Simulation summary

Q: What does HSEsol give for hexagonal ZnCd₂Cs₃As₃ [P6̄2m, No. 189]?
A: The conventional cell volume is 292.5 Å³ and the number of atoms in the cell is 9.

Task: estimate the DFT (PBEsol) result for cubic NiRuMo₂Si₂ [F4̄3m, No. 216].
Answer: unit-cell volume 1442 Å³ and number of formula units Z 16

Task: estimate the r2SCAN meta-GGA result for monoclinic BaGaB₄O₈(OH)·H₂O [C2/c, No. 15].
Answer: conventional cell volume 1646 Å³ and number of atoms in the cell 152

Q: What does r2SCAN meta-GGA give for orthorhombic Ta₂YO₅N [Pna2₁, No. 33]?
A: The unit-cell volume (36 atoms) is 440.3 Å³ and the volume per atom is 12.23 Å³.

Q: What does r2SCAN meta-GGA give for tetragonal CuAgCs₂Br₆ [I4/mmm, No. 139]?
A: The unit cell volume (Z = 2) is 640.8 Å³ and the volume per atom is 32.04 Å³.

Q: What does r2SCAN+D3(BJ) give for trigonal Al₄ScB₃N₈ [P3m1, No. 156]?
A: The volume of the conventional unit cell is 128.1 Å³ and the number of atoms in the cell is 16.

Task: estimate the DFT (PBE) result for cubic Sn₃SiC₄ [P4̄3m, No. 215].
Answer: volume of the conventional unit cell 117.6 Å³ and number of atoms in the cell 8

Q: What does HSE06 hybrid DFT give for SnSiGe2 [P3m1]?
A: The unit-cell volume is 298.9 Å³, the number of atoms in the cell is 12 and the volume per atom is 24.91 Å³.

Task: estimate the r2SCAN meta-GGA result for hexagonal ZnLiGe [P6̄m2, No. 187].
Answer: unit cell volume 144.8 Å³ and number of atoms in the cell 9

Task: estimate the EAM (force field) result for monoclinic Cu₈Co₃ [C2/m, No. 12].
Answer: cell volume V (22 atoms) 255.9 Å³ and volume per atom 11.63 Å³

Q: What does revTPSS give for orthorhombic Cr₂SiO₄ [Fddd, No. 70]?
A: The cell volume (56 atoms) is 604.2 Å³.

Task: estimate the HSE06 hybrid DFT result for NaAcS2 [I41/amd].
Answer: unit cell volume (Z = 4) 446.1 Å³ and volume per atom 27.88 Å³

Task: estimate the HSEsol+SOC result for Pb2BeSSe2 [Imm2].
Answer: cell volume 272.6 Å³ and number of atoms in the cell 12

Q: What does r2SCAN+D4 give for monoclinic P₂S₂ [P2₁/m, No. 11]?
A: The volume of the conventional unit cell (Z = 2) is 194.9 Å³ and the volume per atom is 24.36 Å³.

Q: What does r2SCAN meta-GGA give for stannite ZnAg₂SiS₄?
A: The unit cell volume (Z = 2) is 331.6 Å³.

Task: estimate the WC result for zinc-blende HfC.
Answer: unit cell volume 125.1 Å³, number of formula units Z 4 and volume per atom 15.64 Å³

Q: What does SevenNet-l3i5+D3(BJ) (machine-learned potential) give for monoclinic CdZn₂Mg₂Se₄Te [Cm, No. 8]?
A: The cell volume is 1054 Å³, the number of formula units Z is 4 and the volume per atom is 26.34 Å³.

Task: estimate the DFT (PBE) result for alpha-CdSO₄.
Answer: unit cell volume (Z = 2) 156.8 Å³

Q: What does DFT (PBE) give for IrCoSi2 [Pmn21]?
A: The cell volume V is 104.8 Å³ and the number of formula units Z is 2.

Q: What does DFT (PBE) give for fcc Co?
A: The volume of the conventional unit cell is 43.47 Å³, the number of atoms in the cell is 4 and the volume per atom is 10.87 Å³.

Q: What does r2SCAN meta-GGA give for YPd2Ge [Pnma]?
A: The unit cell volume (Z = 4) is 291.5 Å³ and the volume per atom is 18.22 Å³.

Q: What does r2SCAN meta-GGA give for orthorhombic CdLi₂GeSe₂Te₂ [Ama2, No. 40]?
A: The unit cell volume is 911.5 Å³ and the number of formula units Z is 4.

Q: What does r2SCAN+D4 give for monoclinic AlHgS₂ [C2/m, No. 12]?
A: The unit cell volume (16 atoms) is 377.9 Å³.

Q: What does PET-MAD-S 1.6 (machine-learned potential) give for orthorhombic Na₆Fr₂Te₃Se [Fmm2, No. 42]?
A: The volume of the unit cell is 1823 Å³ and the number of atoms in the cell is 48.

Task: estimate the DFT (PBE) result for rhombohedral Ag₃SI [R3, No. 146].
Answer: unit-cell volume (hexagonal axes, Z = 3) 361.3 Å³ and volume per atom 24.08 Å³

Task: estimate the r2SCAN meta-GGA result for monoclinic PtCa₃Si₃ [C2/m, No. 12].
Answer: unit cell volume (Z = 4) 602.0 Å³ and volume per atom 21.50 Å³

Task: estimate the r2SCAN meta-GGA result for Cs3MgH5 [I4/mcm].
Answer: conventional cell volume 884.2 Å³, number of formula units Z 4 and volume per atom 24.56 Å³

Q: What does r2SCAN meta-GGA give for cubic IrCoMnSi [F4̄3m, No. 216]?
A: The unit cell volume (16 atoms) is 203.2 Å³.

Q: What does r2SCAN meta-GGA give for monoclinic Li₂K₃IO₆ [C2/m, No. 12]?
A: The volume of the unit cell (Z = 2) is 369.8 Å³.

Q: What does HSEsol+SOC give for orthorhombic CaI₂ [Pnma, No. 62]?
A: The conventional cell volume is 489.2 Å³ and the number of atoms in the cell is 12.

Task: estimate the r2SCAN meta-GGA result for monoclinic ZnAg₂K₃F₉ [C2/m, No. 12].
Answer: conventional cell volume 453.6 Å³ and number of atoms in the cell 30

Q: What does r2SCAN meta-GGA give for orthorhombic Zn₃Be₂SSe₄ [Imm2, No. 44]?
A: The unit cell volume (Z = 2) is 395.9 Å³ and the volume per atom is 19.79 Å³.